We ran BEEF-vdW on Mn2Al2Ge in #164 and found that its formation energy per atom is -0.14 eV/atom.
When Rb3CaNi2F9 in P-3m1 is calculated with HSE06, the calculated electronic band gap is 6.49 eV.
When K(110) on LaGaO3(120) (orthorhombic perovskite structure) is calculated with r²SCAN+rVV10 with HSE06 band edges, the n-SBH is 1.71 eV.
When SrCrF4 in I4/mcm is calculated with r²SCAN+U, the saturation magnetization is 0.53 T.
When CaLaMgTaO6 in #2 is calculated with r²SCAN, the calculated electronic band gap is 4.66 eV.
We ran PBEsol on Mg3Mn3Se4Te2 in #156 (ε_biax = +2% in the (0001) plane) (remark: not the ground state; without LO-TO splitting) and found that its highest-frequency Γ mode without LO–TO splitting is 284 1/cm.
When Fe3Rh in #225 is calculated with revTPSS, the average volume per atom is 12.2 A^3/atom.
We ran PBEsol+DMFT on LaPd2Au2Ag in #44 and found that its long-time d-shell moment in the paramagnet (maximum over sites) is 0.011 μ_B, its largest equal-time local magnetic moment of any d shell is 0.655 μ_B and its quasiparticle mass enhancement 1/Z is 1.009.
When Cs2LiRuCl6 in #164 is calculated with r²SCAN+rVV10, the average on-site force constant of Cs is 28 N/m, the average on-site force constant of Li is 30 N/m, the average on-site force constant of Ru is 285 N/m and the average on-site force constant of Cl is 75 N/m.
When Cl on S's site in orpiment (As2S3) in P21/c (site 4e at 0.06 0.71 0.12) is calculated with r²SCAN+rVV10 with HSE06 band edges, the number of unpaired spins in charge state +1 is 0.00, the number of unpaired spins in charge state 0 is 1 and the number of unpaired spins in charge state -1 is 0.00.
We ran r²SCAN on YPt8Sb2 in #12 and found that its Pt–Sb nearest-neighbor distance is 2.53 Å and its Y–Pt nearest-neighbor distance is 3.04 Å.
When rutile SnO2 (+3.6% uniaxial deformation along [001]) is calculated with PET-OMAD-S (machine-learned potential), the E_strained − E_unstrained is 13.21 meV/atom and the σ_uniaxial (tensile > 0) is 9.541 GPa.